Simulation summary

We ran OFR2 on Cu₄GeNi₂O₁₀Si (Cm, No. 8) (remark: another spin order may be lower) and found that its total spin moment is 6.10 μB/formula unit.

When Cu2MgHfO4 (P2/m) is calculated with r2SCAN meta-GGA, the total spin moment is 0.00 μB/formula unit.

When AsBa₄OSb (I4mm, No. 107) is calculated with r²SCAN+rVV10, the total spin moment is 0.00 μB/formula unit.

We ran r²SCAN+rVV10 on MgSe₅Sn₂ (P2/c, No. 13) and found that its total spin moment is 0.00 μB/formula unit.

When iron antimonate (FeSbO₄) (I4₁md, No. 109) is calculated with DFT (PBEsol) (remark: other calculations of this phase find no net moment), the total spin moment is 2.89 μB/formula unit.

When Ni2MnFe (P4/mmm) is calculated with DFT (PBE) (remark: doubtful), the total spin moment is 7.51 μB/formula unit.

When VW8 (I4/mmm) is calculated with r2SCAN meta-GGA, the total spin moment is 0.00 μB/formula unit.

When Gd₂O₇Rb₈ (P2₁/c, No. 14) is calculated with r2SCAN meta-GGA, the total spin moment is 0.00 μB/formula unit.